Calculated properties

Sn3GeO8 (space group Immm, no. 71), Ge vacancy, Δμ at the growth limit of lowest defect ΔHf | r2SCAN with HSE06 band edges (remark: further charges may be stable) | E_f(q = -2, EF = E_VBM) 12.41 eV | E_f(q = -3, EF = E_VBM) 14.40 eV | E_f(q = -4, EF = E_VBM) 16.81 eV
Sr3SnAs4 (space group Pnma, no. 62), Ge replacing As, position 8d, fractional coordinates 0.13, 0.53, 0.96, growth limit with the lowest E_form for this defect | r2SCAN+rVV10 with HSE06 band edges | E_f(q = +1, EF = E_VBM) 1.12 eV | E_f(q = 0, EF = E_VBM) 1.17 eV | E_f(q = -1, EF = E_VBM) 1.45 eV
beta-lanthanum disulphide, Se replacing S, Wyckoff 4c, x = 0.1, y = 0.25, z = 0.66, in the chemical potential limit that most favors the defect | r2SCAN with HSE06 band edges | E_f(q = +2, EF = E_VBM) 0.80 eV | E_f(q = +1, EF = E_VBM) 0.38 eV | E_f(q = 0, EF = E_VBM) 0.06 eV
Rb2Pd3Se4 (space group Fddd, no. 70), Br replacing Se, Δμ at the growth limit of lowest defect ΔHf | r2SCAN+rVV10 with HSE06 band edges (remark: further charges may be stable) | E_f(q = +1, EF = E_VBM) 0.82 eV | E_f(q = -1, EF = E_VBM) 3.65 eV
Ca3BN3 (space group P4/mmm), Li on Ca's site, site 2h at 0.5 0.5 0.28, in the growth that favours it most | r2SCAN with HSE06 band edges (remark: further charges may be stable) | E_f(q = 0, EF = E_VBM) 1.01 eV | E_f(q = -1, EF = E_VBM) 1.30 eV
PKU-5 (Al4B6O15), Mg on Al's site, site 3a at 0 0 0, in the growth that favours it most | r2SCAN with HSE06 band edges (remark: further charges may be stable) | E_f(q = 0, EF = E_VBM) 1.90 eV | E_f(q = -1, EF = E_VBM) 3.79 eV
BaGeTeO6 (space group P312, no. 149), Sm replacing Ba, Δμ at the growth limit of lowest defect ΔHf | r2SCAN with HSE06 band edges | E_f(q = +1, EF = E_VBM) -1.96 eV | E_f(q = -1, EF = E_VBM) 6.87 eV
HfS2 (space group P63/mmc), Ce on Hf's site, in the growth that favours it most | r2SCAN+rVV10 with HSE06 band edges | E_f(q = 0, EF = E_VBM) 1.22 eV | E_f(q = -1, EF = E_VBM) 2.81 eV
GaAlF6 (space group R-3, no. 148), Ga vacancy, Δμ at the growth limit of lowest defect ΔHf | r2SCAN with HSE06 band edges | E_f(q = +2, EF = E_VBM) 4.75 eV | E_f(q = 0, EF = E_VBM) 7.21 eV | E_f(q = -1, EF = E_VBM) 10.15 eV | E_f(q = -2, EF = E_VBM) 12.73 eV | E_f(q = -3, EF = E_VBM) 19.00 eV